Computed values

[PBE] Pt2LaZn (space group P4/mmm): cell volume = 78.54 Å³, number of formula units Z = 1